{"formula": "rhombohedral PbBi2S4", "sg": "R-3m, No. 166", "xc": "rev-vdW-DF2", "cell volume V (hexagonal axes, Z = 3) [Å³]": 560.7}
{"formula": "monoclinic Cs2LiInI4", "sg": "P2/m, No. 10", "xc": "DFT (PBEsol)", "cell volume V [Å³]": 346.5, "number of atoms in the cell": 8}
{"formula": "orthorhombic SrGa2B2O7", "sg": "Cmcm, No. 63", "xc": "r2SCAN meta-GGA", "cell volume V (Z = 4) [Å³]": 559.2, "volume per atom [Å³]": 11.65}
{"formula": "rhombohedral Ge2C3", "sg": "R3m, No. 160", "xc": "GFN1-xTB (tight binding)", "cell volume V (hexagonal axes) [Å³]": 342.6, "number of formula units Z": 6}
{"formula": "Ru2Al3", "sg": "I4/mmm", "xc": "rev-vdW-DF2", "cell volume V (Z = 2) [Å³]": 136.5}
{"formula": "tetragonal Mn2FeAu2", "sg": "I4/mmm, No. 139", "xc": "r2SCAN meta-GGA", "cell volume V (Z = 2) [Å³]": 156.7}
{"formula": "cubic Ti (titanium)", "sg": "Im-3m, No. 229", "xc": "revPBE", "cell volume V (2 atoms) [Å³]": 35.36}
{"formula": "α-quartz germanium oxide", "xc": "rigid-ion Morse (force field)", "cell volume V (Z = 3) [Å³]": 149.6, "volume per atom [Å³]": 16.62}
{"formula": "rhombohedral Zr4C3", "sg": "R-3m, No. 166", "xc": "SevenNet-l3i5 (machine-learned potential)", "cell volume V (hexagonal axes) [Å³]": 314.0, "number of atoms in the cell": 21, "volume per atom [Å³]": 14.95}
{"formula": "orthorhombic MgPd14As", "sg": "Amm2, No. 38", "xc": "r2SCAN meta-GGA", "cell volume V [Å³]": 481.0, "number of atoms in the cell": 32}
{"formula": "tetragonal V4GaGe", "sg": "P4/mmm, No. 123", "xc": "SevenNet-l3i5 (machine-learned potential)", "cell volume V (Z = 1) [Å³]": 83.42}
{"formula": "rhombohedral ScTcC2", "sg": "R3m, No. 160", "xc": "r2SCAN meta-GGA", "cell volume V (hexagonal axes, 12 atoms) [Å³]": 130.1}
{"formula": "Ti3SiC", "sg": "Cmcm", "xc": "optPBE-vdW", "cell volume V [Å³]": 274.9, "number of atoms in the cell": 20}
{"formula": "LuBiAl2O6", "sg": "P4/mmm", "xc": "DFT-LDA", "cell volume V [Å³]": 98.73, "number of atoms in the cell": 10, "volume per atom [Å³]": 9.873}
{"formula": "BeSi2O5", "sg": "Aem2", "xc": "r2SCAN+rVV10", "cell volume V (32 atoms) [Å³]": 363.8}
{"formula": "monoclinic InGaO3", "sg": "C2/m, No. 12", "xc": "DFT (PBEsol)", "cell volume V [Å³]": 231.7, "number of atoms in the cell": 20}